We ran r2SCAN+U on Ca3Fe2(SeO3)6 (R-3c) and found that its E above hull is 0.0 meV per atom and its theoretical density is 4.00 g/cm^3. When BaSr2TeO6 (P2_1/c) is calculated with r2SCAN (remark: has imaginary modes; without LO-TO splitting), the maximum zone-center phonon frequency (no LO-TO splitting) is 690 cm⁻¹. We ran r2SCAN+U on K2VF5 (Immm) and found that its formation enthalpy is -3.19 eV per atom. We ran r2SCAN on Co7NiSi16 (Fm-3m) and found that its bulk modulus B is 196 GPa. We ran r2SCAN on Ta8W (I4/mmm) and found that its resistivity at 300 K with current parallel to a is 22 micro-ohm cm and its ρ (I ∥ c) at 300 K is 13 micro-ohm cm. We ran r2SCAN on the (001) surface of Sr8V6O19 (Amm2) and found that its specific surface energy is 0.73 J/m2. When LaAu2Ga2 (I4/mmm) is calculated with r2SCAN, the Au–Ga nearest-neighbor distance is 2.58 angstrom and the La–Au nearest-neighbor distance is 3.41 angstrom. We ran r2SCAN+rVV10 on K2Cu3Se3 (Cmc2_1) and found that its bulk modulus B is 34 GPa. When BaOsO3 (P63/mmc) is calculated with PBEsol, the net magnetization is 0.00 μB per atom. We ran r2SCAN on ST12 germanium and found that its n_o is 5.327 and its refractive index for light polarized along the c axis is 4.692. When Ge (Fd-3m) is measured, the refractive index is 4 (rounded). When Ge (diamond, Fd-3m) is measured, the refractive index is 4 (300 K). When Mg2Zn2S3Se (Pm) (-1.6% uniaxial strain along [010]) is calculated with PET-MAD-S 1.6 (machine-learned potential), the total energy per atom referenced to zero strain is 1.272 meV per atom and the stress along the uniaxial loading direction (positive for tension) is -1.167 GPa. We ran r2SCAN+U on CuRuO4 (P2_1/c) and found that its formation enthalpy is -0.89 eV per atom. We ran HISS on Y10Ga3As3 (P-62m) and found that its near-Fermi-level density of states (DOS, window half-width ≈ 0.4 eV) is 0.413 states/eV per atom. We ran HSEsol+SOC on CaLaIrZn (Amm2) and found that its calculated energy band gap is 0.00 eV. We ran r2SCAN on MnPd2 (C2/m) and found that its near-Fermi-level density of states (DOS, window half-width ≈ 0.2 eV) is 0.388 states/eV per atom and its highest spin magnetic moment among all atomic sites is 4.167 μB. Experiment gives MnPd2 (orthorhombic, Pnma) an ordered moment of 4 μB (powder, for Mn, sample with 32 at% Mn, neutron diffraction). When Ba3Sn2S7 (P2_1/c) is calculated with r2SCAN+rVV10, the density of states effective mass for electrons is 2.3 m₀, the effective conduction band density of states (300 K) is 8.7e+19 cm⁻³, the energy separation between the two lowest conduction bands is 0.00 eV, the hole effective mass m_p* is 2.8 m₀, the hole DOS effective mass is 3.7 m₀ and the VB effective density of states at 300 K is 1.8e+20 cm⁻³. When the (0001) surface of ZnSn(BO3)2 (R-3) is calculated with r2SCAN, the surface ionization energy is 6.46 eV. When CaCF (C2/m) is calculated with r2SCAN, the V_zz at the Ca nucleus is -1.18 ×10²¹ V/m², the Ca quadrupolar asymmetry parameter η_Q is 0.29, the magnitude of e²qQ/h at the Ca site is 1.17 MHz, the Ca NQR frequency ν_NQR (highest line) is 0.247 MHz, the V_zz at the C nucleus is -6.85 ×10²¹ V/m² and the C quadrupolar asymmetry parameter η_Q is 0.03. When tungsten mononitride (WN) (P6_3mc) (started as P63mc) is calculated with LAK, the near-Fermi-level density of states (DOS, window half-width ≈ 0.4 eV) is 0.367 states/eV per atom. We ran r2SCAN on the (010) surface of wurtzite-derived Zn3MoN4 and found that its surface ionization energy is 5.54 eV. We ran r2SCAN on LiCa7Mg16F48 (C2) and found that its elastic shear modulus is 32 GPa and its elastic modulus (E) is 83 GPa. We ran r2SCAN+rVV10 on glassy (Al2O3)0.5(P2O5)0.195(SiO2)0.305 (remark: a learned potential made the glass) and found that its c_v (harmonic, 100 K) is 0.252 J g⁻¹ K⁻¹, its c_v (harmonic, 150 K) is 0.411 J g⁻¹ K⁻¹, its c_v (harmonic, 200 K) is 0.547 J g⁻¹ K⁻¹, its c_v (harmonic, 250 K) is 0.661 J g⁻¹ K⁻¹, its c_v (harmonic, 300 K) is 0.755 J g⁻¹ K⁻¹ and its c_v (harmonic, 400 K) is 0.892 J g⁻¹ K⁻¹. When magnesium metavanadate (MgV2O6) (P-3) is calculated with r2SCAN, the theoretical density is 3.97 g/cm^3, the energy relative to the most stable decomposition products is 29 meV per atom and the atomisation energy per atom is 5.77 eV per atom. When Cd2Sn2SbP3 (C2) is calculated with r2SCAN+rVV10 and r2SCAN, the C11 is 97.6 GPa, the C12 is 48.4 GPa, the C13 is 36.1 GPa, the C22 is 82.4 GPa, the C23 is 48.1 GPa and the C33 is 97.4 GPa.